First-principles data

r2SCAN shifted to the HSE06 gap run on LiGdNiGe (F-43m) finished: zero-frequency electronic refractive index = 4.52, ion-clamped dielectric constant = 20.4, refractive index at a wavelength of 589 nm = 3.72, threshold energy for direct absorption of 1 per micrometer = 1.22 eV, computed optical absorption onset relative to Eg = 0.44 eV, threshold energy for direct absorption of 10 per micrometer = 1.27 eV
r2SCAN run on permingeatite (Cu3SbSe4), V_{Sb}^0, Sb-rich finished: unrelaxed defect formation energy = 2.43 eV